At the DFT-PBEsol level, TaPt2Al (P4/mmm) shows a unit cell volume of 60.21 Å³ and a number of atoms in the cell of 4.
At the r²SCAN+SOC level, SrCu5 (F-43m, No. 216) shows a unit cell volume (24 atoms) of 366.2 Å³.
According to DFT (LDA), Sc2CN (P4/mmm, No. 123) has a unit cell volume (Z = 1) of 46.03 Å³.
At the DFT-r2SCAN level, Mn5Ga3Ge2 (Cmcm, No. 63) shows a unit cell volume of 611.2 Å³ and a number of formula units Z of 4.
At the DFT-HSE06 level, Zn2GeO4 (R-3, No. 148) shows a unit cell volume (hexagonal axes) of 1691 Å³ and a number of formula units Z of 18.
According to PET-OMat-S (machine-learned potential), Lu4Se3S3 (Pmc21) has a unit cell volume of 442.8 Å³, a number of atoms in the cell of 20 and a volume per atom of 22.14 Å³.
At the DFT-HSE06 level, HfTa2N (P4/nmm, No. 129) shows a unit cell volume of 121.1 Å³, a number of formula units Z of 2 and a volume per atom of 15.14 Å³.
At the SevenNet-0 (machine-learned potential) level, Mn3FeRh2 (P4/mmm, No. 123) shows a unit cell volume of 75.19 Å³ and a number of formula units Z of 1.
At the DFT-r2SCAN level, Ge2Si (Imma, No. 74) shows a unit cell volume of 261.8 Å³ and a number of atoms in the cell of 12.
At the PBE+D3(BJ) level, SrO10 (P4/mcc) shows a unit cell volume of 283.6 Å³ and a number of formula units Z of 2.
At the PET-OMat-S (machine-learned potential) level, CoAlSi (Pnma, No. 62) shows a unit cell volume (12 atoms) of 163.0 Å³.
According to DFT-PBEsol, MgZn3S3Se (Cm) has a unit cell volume of 333.3 Å³ and a number of formula units Z of 2.
At the SevenNet-0 (machine-learned potential) level, CeCuPb (P6_3/mmc, No. 194) shows a unit cell volume of 146.3 Å³, a number of formula units Z of 2 and a volume per atom of 24.39 Å³.
According to DFT-r2SCAN, Ba2Mn3Sb2O2 (I4/mmm) has a unit cell volume (Z = 2) of 395.5 Å³.
At the r²SCANh level, HgZn31O16Se16 (C2, No. 5) shows a unit cell volume of 2115 Å³ and a number of formula units Z of 2.
At the DFT-PBEsol level, MgCdCu2O4 (R3m, No. 160) (remark: doubtful) shows a unit cell volume (hexagonal axes, 24 atoms) of 297.4 Å³ and a volume per atom of 12.39 Å³.
According to PET-OMat-S (machine-learned potential), RhCo2 (P-3m1, No. 164) has a unit cell volume of 36.59 Å³ and a number of atoms in the cell of 3.
At the DFT-r2SCAN level, Magnéli phase V6O11 shows a unit cell volume of 338.6 Å³ and a number of formula units Z of 2.
According to DFT-r2SCAN, Sn2N2S (P6_3/mmc, No. 194) has a unit cell volume (10 atoms) of 149.9 Å³ and a volume per atom of 14.99 Å³.
At the SevenNet-0 (machine-learned potential) level, MgZnS2 (R-3m) shows a unit cell volume (hexagonal axes) of 206.9 Å³, a number of atoms in the cell of 12 and a volume per atom of 17.24 Å³.
According to DFT-PBEsol, HfSiGe2O8 (C2/m, No. 12) has a unit cell volume of 232.5 Å³ and a number of formula units Z of 2.
At the DFT-PBEsol level, Ba2Pd6CuP (R-3m, No. 166) shows a unit cell volume (hexagonal axes, 30 atoms) of 599.6 Å³.
At the BEEF-vdW level, Na2CdSnS4 (C2, No. 5) shows a unit cell volume of 447.2 Å³ and a number of formula units Z of 2.
According to r²SCAN+U, pyrochroite Mn(OH)2 (P-3m1, No. 164) has a unit cell volume (5 atoms) of 44.85 Å³.